With r2SCAN, we obtain for BaCo12B6 (R-3m) a magnetic moment per atom of 0.5 μB per atom.
With r2SCAN, we obtain for FeGaI6 (Cm) a magnetic moment per atom of 0.6 μB per atom.
Calculations on RaWF6 (C2/m) with r2SCAN+U yield a magnetic moment per atom of 0.2 μB per atom.
With r2SCAN+rVV10, we obtain for Y3Pd5 (P-62m) a magnetic moment per atom of 0.0 μB per atom.